First-principles data

Al2SiTe (I-42d) was studied in r2SCAN+rVV10, where its unit-cell volume equals 419.5 Å³, its number of formula units Z equals 4 and its volume per atom equals 26.22 Å³.
Zr6NO (R-3) was studied in DFT (PBEsol), where its unit-cell volume (hexagonal axes, 24 atoms) equals 421.3 Å³ and its volume per atom equals 17.55 Å³.